Calculated properties

| Formula | Space group | Theory | Result |
|---|---|---|---|
| Mn3GeC2 | P63/mmc | DFT-PBE | volume of the unit cell (Z = 2) 123.1 Å³; volume per atom 10.26 Å³ |
| tetragonal Ti3HfCN3 | P4/mmm | r²SCAN+SOC | unit-cell volume (Z = 1) 82.16 Å³; volume per atom 10.27 Å³ |
| monoclinic W2MoSiGe5 | C2 | PET-MAD-S 1.6 (machine-learned potential) | conventional cell volume (Z = 2) 263.6 Å³ |
| orthorhombic LaWSbO6 | P2_12_12_1 | DFT-PBEsol | volume of the conventional unit cell (Z = 4) 542.9 Å³; volume per atom 15.08 Å³ |
| tetragonal silver uranium fluoride Ag2UF8 | I4/mmm | DFT-HSE06 | cell volume 381.5 Å³; number of formula units Z 2; volume per atom 17.34 Å³ |
| tetragonal hafnium tin selenide HfSnSe4 | I-4 | DFT (LDA) | unit-cell volume 340.9 Å³; number of atoms in the cell 12 |
| monoclinic InTeCl | P2_1/c | r²SCAN+rVV10 | volume of the unit cell 741.8 Å³; number of formula units Z 8; volume per atom 30.91 Å³ |
| orthorhombic zirconium tantalum carbide ZrTa3C4 | Cmmm | LAK | unit-cell volume 188.1 Å³; number of atoms in the cell 16 |
| tetragonal Hf3ZrFe4 intermetallic | P4/mmm | DFT-r2SCAN | cell volume 122.2 Å³; number of formula units Z 1 |
| clinopyroxene MgGeO3 | - | PET-MAD-S 1.6 (machine-learned potential) | unit cell volume 434.3 Å³; number of atoms in the cell 40 |
| hexagonal Mg3Au intermetallic | P6_3cm | DFT-r2SCAN | unit-cell volume (24 atoms) 477.1 Å³; volume per atom 19.88 Å³ |
| CsGdBeTe3 | Cmcm | r²SCAN+rVV10 | conventional cell volume (Z = 4) 841.4 Å³ |